tetragonal Ni14SnTa (No. 123), 119Sn Mössbauer parameters; r²SCAN; isomer shift at Sn nuclei (CaSnO3 or SnO2 standard) 1.21 mm/s; nuclear quadrupole splitting of Sn -0.09 mm/s; EFG Vzz (Sn) 1.04 ×10²¹ V/m²; Sn quadrupolar asymmetry parameter ηQ 0.00
orthorhombic As3CaRh5 (No. 63); r²SCAN; total magnetic moment per atom 0.0 μB/atom